DFT results

Ce6VO12 (R-3, #148) was studied in r2SCAN meta-GGA, where its net magnetic moment equals 5.00 μB per formula unit.

Within r²SCAN+rVV10, CeRu2Ge2 (I4/mmm, #139) is found to have a net magnetic moment of 0.96 μB per formula unit.

Within HISS, NdO2 (C2/m, #12) (remark: other calculations of this phase find no net moment) is found to have a net magnetic moment of 3.0 μB per formula unit.

Within HSE06 hybrid DFT, RuBi6O12 (R-3, #148) is found to have a magnetic moment of 2.00 μB/formula unit.

HfZrVS6 (R3, #146) was studied in HSE12s (remark: another spin order may be lower), where its magnetic moment per formula unit equals 1.35 μB.

PtPb3Bi (P42/mnm, #136) was studied in r²SCAN+rVV10, where its total magnetic moment equals 0.00 μB/formula unit.

V2Fe2RuTe (I4/mmm, #139) was studied in r²SCANh (remark: the magnetic order is undecided), where its net magnetic moment equals 2.05 μB/formula unit.

Within r2SCAN meta-GGA, W3Re (Fm-3m, #225) is found to have a net moment of 0.00 μB/formula unit.

Ni2Cu3 (Immm, #71) was studied in r2SCAN meta-GGA (remark: another spin order may be lower), where its net magnetic moment equals 0.91 μB per formula unit.

Ir4Si5 (P21/m, #11) was studied in r2SCAN meta-GGA, where its magnetic moment per formula unit equals 0.00 μB.

Ag4GeTe3 (R-3m, #166) was studied in GGA-PBE, where its net moment per formula unit equals 0.00 μB.

Within HSEsol, BaFe2HfO6 (P4/mmm, #123) (remark: another spin order may be lower) is found to have a net magnetic moment of 10.00 μB per formula unit.

Within r2SCAN meta-GGA, La2Rh3Ga (R-3m) is found to have a total spin moment of 0.00 μB per formula unit.

Ru3IrO8 (Immm) was studied in r2SCAN meta-GGA, where its net magnetic moment equals 0.50 μB/formula unit.

Within r²SCAN+U, Fe3O4F (C2, #5) is found to have a net magnetic moment of 0.00 μB/formula unit.

Within r2SCAN meta-GGA, MoSi (P4/nmm, #129) is found to have a magnetic moment of 0.00 μB per formula unit.

Mg4W3Mo2N10H2 (P63/mmc, #194) was studied in r²SCAN+rVV10, where its magnetic moment per formula unit equals 0.00 μB.

Within HSE06 hybrid DFT, MnAg3S4 (I-42m, #121) is found to have a total spin moment of 2.0 μB/formula unit.

Within r2SCAN meta-GGA, NaRa2IO6 (R-3m, #166) is found to have a net magnetic moment of 0.00 μB/formula unit.

VWSe2Te2 (P3m1, #156) was studied in HISS (remark: another spin order may be lower), where its magnetic moment equals 1.35 μB per formula unit.

Within r2SCAN meta-GGA, CaI3(SCN) (Pmn21, #31) is found to have a net moment m per formula unit of 0.00 Bohr magnetons.

Within GGA-PBE, NbV3O8 (P2/m) is found to have a total spin moment of 4.00 μB per formula unit.

Mn2PdPt9 (P4/mmm, #123) was studied in r2SCAN meta-GGA, where its net moment equals 0.00 μB/formula unit.

Within MVS, NiCu (Pmmn, #59) (remark: other calculations of this phase find no net moment) is found to have a magnetic moment of 0.60 μB per formula unit.

Sn7SiO4 (P-4) was studied in r2SCAN meta-GGA, where its net moment per formula unit equals 0.00 μB.

natrochalcite-type RbH3Cu2S2O10 was studied in LDA+U (remark: not the ground state), where its total magnetic moment per formula unit equals 2.00 μB.

Within r²SCAN+rVV10, Bi3AsTe3 (P21/m, #11) is found to have a total spin moment per formula unit of 0.00 μB.

VB2F8 (C2/m, #12) was studied in HSE06+D3(BJ), where its net magnetic moment equals 3.00 μB/formula unit.

Within r2SCAN meta-GGA, NaIrB (P4/nmm, #129) is found to have a magnetic moment of 0.00 μB/formula unit.

Within r2SCAN meta-GGA, Sc3Co8Al (R3m, #160) is found to have a magnetic moment of 10.54 μB per formula unit.

Within GGA-PBE, LiSrAuGe (F-43m, #216) is found to have a magnetic moment of 0.00 μB per formula unit.

Within r2SCAN meta-GGA, Li3Yb3BiSb2 (P-62m, #189) is found to have a net moment m per formula unit of 0.00 Bohr magnetons.